DFT results

Within r2SCAN+rVV10, In2TeSe in Cm is found to have a unit cell volume of 523.2 Å³, a number of formula units Z of 4 and a volume per atom of 32.70 Å³. HfO$_4$Sn in No. 6 was studied in LDA, where its unit cell volume (Z = 1) equals 65.41 Å³.